Calculated properties

monoclinic chromium phosphorus tetrasulfide [C2/m, No. 12] by rev-vdW-DF2 -> cell volume (Z = 4) 477.0 Å³
hexagonal Nb<sub>3</sub>Al<sub>3</sub>N<sub>8</sub> [P-6, No. 174] by LDA -> cell volume (14 atoms) 190.7 Å³
orthorhombic CdHOF [Pmn2<sub>1</sub>, No. 31] by LDA -> cell volume 85.98 Å³, number of formula units Z 2, volume per atom 10.75 Å³
Fe2P [Fm-3m] by SevenNet-l3i5 (machine-learned potential) -> cell volume (12 atoms) 144.1 Å³, volume per atom 12.01 Å³
orthorhombic SmAsTe [Pnma, No. 62] by r2SCAN+rVV10 -> cell volume 313.4 Å³, number of atoms in the cell 12
monoclinic ordered W<sub>0.875</sub>Mo<sub>0.125</sub> [C2/m, No. 12] by EAM (force field) -> cell volume (16 atoms) 253.9 Å³, volume per atom 15.87 Å³
trigonal YLi<sub>3</sub>Sb<sub>2</sub> [P-3m1, No. 164] by r2SCAN -> cell volume 128.3 Å³, number of atoms in the cell 6
tetragonal potassium hyperoxide [I4/mmm, No. 139] by revPBE -> cell volume (6 atoms) 116.8 Å³
monoclinic ordered CsO<sub>3</sub>I<sub>0.5</sub>Br<sub>0.5</sub> [Cm, No. 8] by revPBE+D3(BJ) -> cell volume 410.0 Å³, number of atoms in the cell 20
InAlN2 [P3m1] by MACE-MPA-0 (machine-learned potential) -> cell volume 52.61 Å³, number of formula units Z 1
rhombohedral Ge<sub>2</sub>Sb<sub>2</sub>S<sub>2</sub>Te<sub>3</sub> [R3m, No. 160] by r2SCAN+rVV10 -> cell volume (hexagonal axes, 27 atoms) 735.8 Å³
tetragonal AlInP<sub>2</sub> [P-4m2, No. 115] by PBEsol -> cell volume 90.97 Å³, number of formula units Z 1